First-principles data

LiTe₄Zr₂ (C2/m, no. 12) | r2SCAN+rVV10 | N(EF) including spin-orbit coupling: 0.38 per eV per atom
IrPtTaV (Pmmm, no. 47) | r2SCAN | N(EF) including spin-orbit coupling: 0.51 per eV per atom | cohesive energy including spin-orbit coupling: 6.59 eV/atom
Ba4AgSn3O12 (Im-3m) | r2SCAN | N(EF) including spin-orbit coupling: 0.06 per eV per atom
PtRu₃Y₄ (P4/mmm, no. 123) | r2SCAN | N(EF) including spin-orbit coupling: 0.47 per eV per atom | cohesive energy including spin-orbit coupling: 5.53 eV/atom
Sb₆Sc₅Y (C2/m, no. 12) | r2SCAN+rVV10 | N(EF) including spin-orbit coupling: 0.14 per eV per atom
GdMgPt (P6̄2m, no. 189) | r2SCAN | N(EF) including spin-orbit coupling: 0.65 per eV per atom
Cu₃Pt₂Zn₄ (C2/m, no. 12) | r2SCAN | N(EF) including spin-orbit coupling: 0.25 per eV per atom | cohesive energy including spin-orbit coupling: 3.43 eV/atom
Ag₃Ba₂Sn₆ (P6̄2m, no. 189) | r2SCAN | N(EF) including spin-orbit coupling: 0.38 per eV per atom